DFT results

Calculations on ZrMn6Fe2Sn4 (P6/mmm, No. 191) with r²SCAN yield a formation energy of 0.03 eV per atom.
Calculations on MgTi2O2 (R-3m, No. 166) with r²SCAN yield a formation energy of -2.33 eV per atom.
With r2SCAN+U, we obtain for LiSrLa3FeO8 (Amm2, No. 38) a formation energy of -3.08 eV per atom.
Calculations on NiAg2Al (F-43m, No. 216) with PBEsol yield a formation energy of -0.07 eV per atom.
Calculations on HgAl2O4 (Fd-3m) with r²SCAN yield a formation energy of -2.38 eV per atom.
With r²SCAN, we obtain for CaP2O6 (C2/m, No. 12) a formation energy of -2.62 eV per atom. Measurements on CaP2O6 (amorphous) find a formation enthalpy of -587 kcal/mol (298 K, glassy).
Calculations on CsKFe2O4 (P2221, No. 17) with r²SCAN yield a formation energy of -1.78 eV per atom.
With r2SCAN+rVV10, we obtain for RaPbSn (P-3m1, No. 164) a formation energy of -0.59 eV per atom.